DFT results

DFT (r2SCAN) predicts that Sr3MgH8 (P63mc, No. 186) has an energy above hull of 28 meV/atom, a cohesive energy of 2.69 eV/atom and a density of 3.20 g/cm³.
r²SCAN+rVV10 predicts that Sr6Ge2NF (Fm-3m) has an energy above hull of 5 meV/atom, a cohesive energy of 3.79 eV/atom and a density of 4.44 g/cm³.